Calculated properties

Task: estimate the r2SCAN result for HfTi<sub>5</sub>N<sub>5</sub> (space group C2/m).
Answer: volume 11 Å³/atom

Q: What does r2SCAN give for Sc<sub>3</sub>PtAuIn<sub>3</sub> (space group P-6)?
A: The volume is 21 Å³/atom.

Task: estimate the PBEsol result for FePd<sub>3</sub>Ni<sub>4</sub> (space group I4/mmm).
Answer: volume 12 Å³/atom

Task: estimate the r2SCAN+rVV10 result for C<sub>16</sub>H<sub>17</sub>NO<sub>4</sub> (space group P2<sub>1</sub>).
Answer: volume 9 Å³/atom